DFT results

At the SevenNet-0 (machine-learned potential) level, Zr4InSiC2 in P-6m2, #187 shows a unit cell volume of 139.9 Å³ and a number of atoms in the cell of 8.
According to AM05, YScAu in I4mm has a unit cell volume of 140.0 Å³ and a number of formula units Z of 2.